{"compound": "orthorhombic CaNiGe2", "space_group": "Cmcm, No. 63", "method": "r²SCAN", "magnetic moment per atom [μB per atom]": 0.00}
{"compound": "LaBiOSe2", "space_group": "P4/nmm", "method": "r²SCAN", "magnetic moment per atom [μB per atom]": 0.00}
{"compound": "tetragonal Mn3SiC", "space_group": "I4/mcm, No. 140", "method": "LDA", "magnetic moment per atom [μB per atom]": 0.19}
{"compound": "monoclinic RbSi2BO6", "space_group": "Cc, No. 9", "method": "PBE", "magnetic moment per atom [μB per atom]": 0.00}
{"compound": "monoclinic Pb2(C2O4)Br2", "space_group": "C2/m, No. 12", "method": "r²SCAN", "magnetic moment per atom [μB per atom]": 0.00}
{"compound": "rhombohedral scandium aluminate", "space_group": "R3c, No. 161", "method": "HSE06", "magnetic moment per atom [μB per atom]": 0.00}
{"compound": "PbMgO3", "space_group": "R-3", "method": "r2SCANh", "magnetic moment per atom [μB per atom]": 0.00}
{"compound": "Nb2InC MAX phase", "space_group": "P63/mmc", "method": "r2SCAN+rVV10", "magnetic moment per atom [μB per atom]": 0.00}
{"compound": "cubic Y3SnC", "space_group": "Pm-3m, No. 221", "method": "r2SCAN+rVV10", "magnetic moment per atom [μB per atom]": 0.00}
{"compound": "tetragonal Rb2CdF4", "space_group": "I4/mmm, No. 139", "method": "rev-vdW-DF2", "magnetic moment per atom [μB per atom]": 0.00}
{"compound": "rhombohedral Pt4AlSi", "space_group": "R-3m, No. 166", "method": "r²SCAN", "magnetic moment per atom [μB per atom]": 0.00}
{"compound": "trigonal Ag3GaBr2Cl4", "space_group": "P31m, No. 157", "method": "r2SCAN+D4", "magnetic moment per atom [μB per atom]": 0.00}
{"compound": "monoclinic Mg2CdZnS4", "space_group": "Pm, No. 6", "method": "HSEsol", "magnetic moment per atom [μB per atom]": 0.00}
{"compound": "rhombohedral LuBiCl6", "space_group": "R-3, No. 148", "method": "r2SCAN+rVV10", "magnetic moment per atom [μB per atom]": 0.00}
{"compound": "tetragonal calcium oxide", "space_group": "I4/mcm, No. 140", "method": "r²SCAN", "magnetic moment per atom [μB per atom]": 0.00}
{"compound": "orthorhombic CsAgZrSe3", "space_group": "Cmcm, No. 63", "method": "PBE", "magnetic moment per atom [μB per atom]": 0.00}
{"compound": "monoclinic BaB2C5", "space_group": "C2, No. 5", "method": "PBEsol", "magnetic moment per atom [μB per atom]": 0.00}
{"compound": "monoclinic CoFe3O6", "space_group": "Cm, No. 8", "method": "HSE06", "magnetic moment per atom [μB per atom]": 0.00}
{"compound": "orthorhombic Li2MnBr4", "space_group": "Cmmm, No. 65", "method": "r2SCAN+U+rVV10", "magnetic moment per atom [μB per atom]": 0.00}
{"compound": "tetragonal Tl2GeTe5", "space_group": "I4/mcm, No. 140", "method": "PBE", "magnetic moment per atom [μB per atom]": 0.00}
{"compound": "tetragonal AgBe2AlTe4", "space_group": "I-4, No. 82", "method": "r2SCAN+rVV10", "magnetic moment per atom [μB per atom]": 0.00}
{"compound": "Na3LiIrO4", "space_group": "P-1", "method": "r²SCAN", "magnetic moment per atom [μB per atom]": 0.00}
{"compound": "orthorhombic CeAsTe", "space_group": "Pnma, No. 62", "method": "r²SCAN", "magnetic moment per atom [μB per atom]": 0.33}
{"compound": "orthorhombic Mn2GeN3", "space_group": "Cmc2_1, No. 36", "method": "r²SCAN", "magnetic moment per atom [μB per atom]": 0.00}